{"formula": "AlAg2InO4", "sg": "P-3m1", "xc": "r2SCAN", "volume [Å3/atom]": 13}
{"formula": "Zr3TiSeTe7", "sg": "P3m1", "case": "I-on-Te substitution (site 6 of 7), 1 in 21", "xc": "HSE06+D3(BJ)", "energy of substitution [eV]": -0.4}